Task: estimate the r²SCAN result for CdRbICl2 (P4/mbm).
Answer: theoretical density 4.15 g/cm3, decomposition energy (negative if stable) 46 meV atom⁻¹ and cohesive energy 2.65 eV atom⁻¹

Task: estimate the r²SCAN result for FeCs2As2 (Ibam).
Answer: theoretical density 4.41 g/cm3, decomposition energy (negative if stable) 46 meV atom⁻¹, cohesive energy 2.78 eV atom⁻¹ and DOS at E_F 0.43 per eV per atom

Q: What does r²SCAN give for Rh2LaGe7 (P4mm)?
A: The theoretical density is 6.96 g/cm3, the decomposition energy (negative if stable) is 176 meV atom⁻¹, the cohesive energy is 4.53 eV atom⁻¹ and the DOS at E_F is 0.34 per eV per atom.

Measurements on HfO2 (monoclinic, P21/c) find a cohesive energy of 7.6959 eV per atom (0 K). Measurements on HfO2 (phase not stated) find a density of 10.2 g/cm³.
Q: What does r²SCAN give for rutile HfO2 (P42/mnm)?
A: The theoretical density is 9.27 g/cm3, the decomposition energy (negative if stable) is 41 meV atom⁻¹ and the cohesive energy is 7.78 eV atom⁻¹.

Q: What does r²SCAN give for Mn4LuGeP (Pmn21)?
A: The theoretical density is 7.76 g/cm3, the decomposition energy (negative if stable) is 42 meV atom⁻¹, the cohesive energy is 4.06 eV atom⁻¹ and the DOS at E_F is 0.55 per eV per atom.

Task: estimate the r²SCAN result for Fe6Mn2S11 (C2).
Answer: theoretical density 3.32 g/cm3, decomposition energy (negative if stable) 50 meV atom⁻¹ and cohesive energy 4.14 eV atom⁻¹

Q: What does r2SCAN+rVV10 give for CuLaP (P63/mmc)?
A: The theoretical density is 6.52 g/cm3, the decomposition energy (negative if stable) is 74 meV atom⁻¹, the cohesive energy is 5.11 eV atom⁻¹ and the DOS at E_F is 0.76 per eV per atom.

Task: estimate the GGA-PBE result for ZrSrF6 (Fm-3m).
Answer: theoretical density 2.73 g/cm3, decomposition energy (negative if stable) -33 meV atom⁻¹ and cohesive energy 5.70 eV atom⁻¹

Q: What does r²SCAN give for NaCoCr2O8 (C2/m)?
A: The theoretical density is 3.50 g/cm3 and the cohesive energy is 4.71 eV atom⁻¹.

Task: estimate the r2SCAN+rVV10 result for BeLiN (P21/c).
Answer: theoretical density 1.99 g/cm3 and cohesive energy 4.46 eV atom⁻¹

Q: What does r²SCAN give for Ti2BN (Cmcm)?
A: The theoretical density is 4.96 g/cm3, the cohesive energy is 6.53 eV atom⁻¹ and the DOS at E_F is 0.35 per eV per atom.

In the lab, CoV3 (Pm-3n) shows a = 4.675 Å (cubic).
Q: What does GGA-PBEsol give for A15 CoV3?
A: The theoretical density is 7.272 g/cm3, the average nearest-neighbour interatomic distance is 2.363 Å, the unit-cell edge length a is 4.590 Å and the mean Co-site bond distance (CN = 12) is 2.566 Å.

Task: estimate the r2SCAN+rVV10 result for YKTe2 (P63/mmc).
Answer: theoretical density 4.53 g/cm3, decomposition energy (negative if stable) 8 meV atom⁻¹ and cohesive energy 4.23 eV atom⁻¹

Task: estimate the r²SCAN result for TlAsTe2 (Cc).
Answer: theoretical density 6.29 g/cm3, decomposition energy (negative if stable) 18 meV atom⁻¹ and cohesive energy 2.50 eV atom⁻¹

Q: What does r2SCAN+rVV10 give for Cs2PbGeI6 (Fm-3m)?
A: The theoretical density is 4.85 g/cm3 and the cohesive energy is 2.77 eV atom⁻¹.

Task: estimate the r²SCAN result for NpB6 (Pm-3m).
Answer: theoretical density 7.25 g/cm3, decomposition energy (negative if stable) -31 meV atom⁻¹, cohesive energy 6.40 eV atom⁻¹ and DOS at E_F 0.25 per eV per atom

When ZnLiAs (F-43m) is measured, the density is 4.58 g/cm³ (zincblende).
Q: What does r2SCAN+rVV10 give for Nowotny–Juza ZnLiAs?
A: The theoretical density is 4.81 g/cm3, the decomposition energy (negative if stable) is -123 meV atom⁻¹ and the cohesive energy is 2.73 eV atom⁻¹.

Q: What does r²SCAN give for Be2NF (I-42d)?
A: The theoretical density is 2.66 g/cm3 and the cohesive energy is 5.22 eV atom⁻¹.

Task: estimate the r²SCAN result for Li2MgPb3 (P4/mmm).
Answer: theoretical density 7.80 g/cm3, decomposition energy (negative if stable) 19 meV atom⁻¹, cohesive energy 2.46 eV atom⁻¹ and DOS at E_F 0.35 per eV per atom

Task: estimate the r2SCAN+rVV10 result for AcLuS3 (Pnma).
Answer: theoretical density 7.00 g/cm3, decomposition energy (negative if stable) 19 meV atom⁻¹ and cohesive energy 6.01 eV atom⁻¹

Task: estimate the r2SCAN+rVV10 result for KGe5As5P2 (P21/c).
Answer: theoretical density 4.10 g/cm3, decomposition energy (negative if stable) 19 meV atom⁻¹ and cohesive energy 3.51 eV atom⁻¹

Task: estimate the r²SCAN result for Ag2Mg3H2 (I4/mmm).
Answer: theoretical density 4.85 g/cm3, decomposition energy (negative if stable) 90 meV atom⁻¹, cohesive energy 2.36 eV atom⁻¹ and DOS at E_F 0.18 per eV per atom

Task: estimate the r²SCAN result for ZnPtC4N4 (Cccm).
Answer: theoretical density 3.34 g/cm3, decomposition energy (negative if stable) 242 meV atom⁻¹ and cohesive energy 5.57 eV atom⁻¹

Q: What does r²SCAN give for Mo3AlSe3 (P63/m)?
A: The theoretical density is 6.20 g/cm3, the decomposition energy (negative if stable) is 278 meV atom⁻¹ and the cohesive energy is 4.35 eV atom⁻¹.